Calculated properties

crystal	symmetry	system	functional	remark	result
CaCoIn4	Pmma	-	r2SCAN meta-GGA	-	V/N 22.2 Å3/atom
orthorhombic LiVO2(TeO3)	P2_12_12_1, orthorhombic	vacancy on the O sublattice, Wyckoff position 4a at (0.18, 0.68, 0.08), chemical potentials most favourable to the defect	r2SCAN with HSE06 band edges	further charges may be stable	formation energy E_f of the defect with charge +2 for a Fermi level at the top of the valence band -3.85 eV; formation energy E_f of the defect with charge +1 for a Fermi level at the top of the valence band -1.57 eV; formation energy E_f of the defect with charge 0 for a Fermi level at the top of the valence band 1.91 eV
GeS2	I-42d	As on Ge's site, in the growth that favours it most	r2SCAN with HSE06 band edges	-	formation energy E_f of the defect with charge +1 for a Fermi level at the top of the valence band -0.65 eV; formation energy E_f of the defect with charge 0 for a Fermi level at the top of the valence band 1.17 eV; formation energy E_f of the defect with charge -1 for a Fermi level at the top of the valence band 3.15 eV
PbGeO3/LaAl0.75Lu0.25O3 interface, strained to PbGeO3 (001)	-	-	a dielectric-dependent hybrid + spin-orbit coupling	-	computed bandgap of PbGeO3 0.824 eV; computed bandgap of LaAl0.75Lu0.25O3 5.604 eV
IrCoNi2Al4	Pmmm	-	PET-OMat-S (machine-learned potential)	-	total energy with respect to the Pmm2-ordered phase 4.251 meV atom⁻¹
orthorhombic Ca3CrN3(110) surface	Cmcm, orthorhombic	Ca-terminated, with N and Ca beneath, from the bulk band edges	HSE06 hybrid DFT	-	E_vac − E_VBM 4.13 eV
orthorhombic KNaAu2S2	Amm2, orthorhombic	-	DFT (PBEsol)	-	directionally averaged hole effective mass (harmonic mean) 0.817 m_0; G_Hill 6.56 GPa; isotropic Young's modulus in the Voigt–Reuss–Hill (VRH) scheme 17.15 GPa; Poisson's ratio (Voigt–Reuss–Hill average) 0.307; longitudinal sound speed in the polycrystalline material 2.023 km/s
monoclinic Cu2O(SeO4)	C2/c, monoclinic	-	r2SCAN shifted to the HSE06 gap	-	absorption threshold for vertical transitions at α = 1 μm⁻¹ 3.25 eV; computed absorption onset relative to the band gap 0.04 eV; absorption threshold for vertical transitions at α = 10 μm⁻¹ 3.53 eV; α_direct at λ = 589 nm 0.00 per μm; ideal solar cell efficiency for a 0.5 μm thick absorber with direct absorption only 2.5 %
orthorhombic Tl2CuAuO2	F222, orthorhombic	-	r2SCAN+U	-	net spin moment 0.00 Bohr magnetons per atom
rhombohedral Cs2AgGa3F12	R-3m, rhombohedral	-	r2SCAN meta-GGA	-	number of electrons in occupied 5p states per Cs atom 5.9; normalized first moment of the occupied Cs 5p projected density of states about the VBM -6.73 eV; number of electrons in occupied 4d states per Ag atom 10; normalized first moment of the occupied Ag 4d projected density of states about the VBM -0.51 eV; number of electrons in occupied 4s states per Ga atom 0.4; normalized first moment of the occupied Ga 4s projected density of states about the VBM -7.79 eV
monoclinic Sr3Ag2Sb4	C2/m, monoclinic	-	r2SCAN+rVV10	-	volume-normalised absorption cross-section of a small spherical particle in water over 400–700 nm 14 μm²/μm³; volume-normalised absorption cross-section of a small spherical particle in water over 700–1350 nm 5.5 μm²/μm³
rhombohedral GeSbSe3	R-3, rhombohedral	at the lattice parameters of SiSbSe3	r2SCAN+D3(BJ)	-	lowest zone-centre optic mode frequency (negative when imaginary) 31.49 cm-1
Te-for-P substitution at the TiN/InP interface, TiN(001) ∥ InP(001)	-	impurity sheet density 1.43×10¹⁴ cm⁻²	HSE06 hybrid DFT	the Fermi level reaches a band edge; a coarse k-mesh; a lone dopant may differ; an idealized interface; the same calculation in r2SCAN failed its lab check on Si and Ge	n-type SBH modulation by the interfacial dopant, relative to the undoped contact 0.31 eV
F-43m ZnS(110) on Pnma LaGaO3(100), fit 2	-	-	r2SCAN+rVV10 with HSE06 band edges	-	VBO (ZnS relative to LaGaO3) 2.00 eV; CBO (ZnS relative to LaGaO3) -0.101 eV
orthorhombic La2Pt8As	Amm2, orthorhombic	-	r2SCAN meta-GGA	-	ρ × λ (worst axis) 29.7 ×10⁻¹⁶ Ω m²
Ba2GeS4	Pnma	-	r2SCAN+rVV10 and r2SCAN	-	average LO phonon energy 23 meV